Simulation summary

We ran DFT-r2SCAN on CaGaIrO6 (#163) and found that its resistivity × MFP, worst axis is 172 ×10⁻¹⁶ Ω m².

When RhPd6Au (P4/mmm) is calculated with DFT-r2SCAN, the magnetisation μ_0M is 0.35 T and the spin polarization P at the Fermi energy is -76 %.

When La3Rh9Sn3Si2 (#189) is calculated with DFT-r2SCAN, the density of states at the Fermi energy including spin-orbit interaction is 0.20 per eV per atom.

We ran DFT-r2SCAN on LaPdAu4 (#187) and found that its La 5d projected DOS at the Fermi level (states/eV per La atom) is 0.84, its La 4f projected DOS at the Fermi level (states/eV per La atom) is 0.079, its Pd 4d projected DOS at the Fermi level (states/eV per Pd atom) is 0.20 and its Au 5d projected DOS at the Fermi level (states/eV per Au atom) is 0.11.